Simulation summary

ΔSCF with r²SCAN run on substitutional carbon complex at sites B(0,0), B(1,-1), B(1,1), N(-1,-1), N(0,0) and N(1,0) in hexagonal boron nitride finished: triplet above the ground state = 1.21 eV